Simulation summary

Within r²SCAN+rVV10, a-Sn₀.₄₅Zn₀.₃₄In₀.₂₁O₁.₅₆ (remark: a learned potential made the glass) is found to have a material density of 6.395 g/cm^3, a Young modulus of 111.933 GPa, a mean cation coordination number of 5.284, an average distance between bonded atoms of 2.066 angstrom and a formation energy of -1.721 eV atom⁻¹.